* B1 Ca1 Mg2 N3 in P63/mmc, (0001) plane strained biaxially by -1.5%, remaining dimensions unchanged: hybrid DFT (HSE06) (remark: without LO-TO splitting) top optical phonon 1844 cm-1
* Mg3 N4 W1 in Pmn21: DFT (r2SCAN) (remark: without LO-TO splitting) top optical phonon 917 cm-1
* Ga1 Mg1 Nb1 Os1 in F-43m: DFT (r2SCAN) (remark: without LO-TO splitting) top optical phonon 333 cm-1
* Al1 As3 In3 Sb1 in Pmm2, 2 GPa: CHGNet 0.3.0 (machine-learned potential) (remark: doubtful: it relaxed to a cell whose proportions differ from the given one's by over 8%; without LO-TO splitting) top optical phonon 242 cm-1
* Bi1 Sb1 Sc2 Ti2 in I4mm: hybrid DFT (HSE06) (remark: without LO-TO splitting) top optical phonon 263 cm-1
* Ag1 Mg1 Pd1 Pt1 in Pmmm: vdW-DF2 (remark: without LO-TO splitting) top optical phonon 197 cm-1
* Tl2Sr3I8 in C2/m: r²SCAN+rVV10 (remark: without LO-TO splitting) top optical phonon 140 cm-1
* Ag1 Br2 Cl2 Li1 Tl2 in Pmm2: DFT (PBEsol) (remark: without LO-TO splitting) top optical phonon 253 cm-1
* Sr2AlNbO6 in I4/m: MACE-MPA-0+D3(BJ) (machine-learned potential) (remark: without LO-TO splitting) top optical phonon 818 cm-1
* O8 P2 Rb3 Sc1 in P-3m1: DFT (r2SCAN) (remark: has imaginary modes; without LO-TO splitting) top optical phonon 1139 cm-1
* Sc4SbN3 in P63/mmc: DFT (r2SCAN) (remark: without LO-TO splitting) top optical phonon 562 cm-1
* Au1 Pt1 Rh1 Y1 in Pmmm: PET-OMAD-S (machine-learned potential) (remark: without LO-TO splitting) top optical phonon 198 cm-1
* Al1 As6 In5 in P3m1, uniaxial strain ∥ [1-100]: -2.25%, transverse dimensions constant: DFT (PBEsol) (remark: without LO-TO splitting) top optical phonon 351 cm-1
* Be1 Te4 Zn3 in P-43m, (001) biaxial strain, ε = +3%: BLYP+D3(BJ)-ATM (remark: without LO-TO splitting) top optical phonon 413 cm-1
* TlInS2 in R3m: PET-OMAD-S (machine-learned potential) (remark: without LO-TO splitting) top optical phonon 266 cm-1
* Cu3Au-type MnNi3, (001) plane strained biaxially by +1.6%, remaining dimensions unchanged: MACE-MPA-0 (machine-learned potential) (remark: without LO-TO splitting) top optical phonon 253 cm-1
* Ca1 In2 P2 in P63/mmc: DFT (r2SCAN) (remark: without LO-TO splitting) top optical phonon 303 cm-1
* Cd1 Sb2 in I4122, (110) biaxial strain, ε = -1.5%: DFT (r2SCAN) (remark: without LO-TO splitting) top optical phonon 180 cm-1
* ordered W0.25Mo0.75S2 in P-6m2, +3.38% shear, axes [1-100] and [0001]: GFN1-xTB (tight binding) (remark: doubtful: it relaxed to a cell whose proportions differ from the given one's by over 8%; without LO-TO splitting) top optical phonon 443 cm-1
* β-SeO2 in Pmc21: r²SCAN+rVV10 (remark: without LO-TO splitting) top optical phonon 927 cm-1
* SnPt2S4Se2 in P3m1, +1.5% uniaxial strain along [1-100]: HSE06+D3(BJ) (remark: without LO-TO splitting) top optical phonon 353 cm-1
* S5 Se1 Sn1 Ti2 in P3m1: rVV10 (remark: without LO-TO splitting) top optical phonon 356 cm-1
* Cu2 Ge1 S3 in Cmc21: PET-OMat-S (machine-learned potential) (remark: without LO-TO splitting) top optical phonon 381 cm-1
* Hf2 S1 in P63/mmc, uniaxially strained by -1.2% along [11-20]: DFT (PBEsol) (remark: without LO-TO splitting) top optical phonon 326 cm-1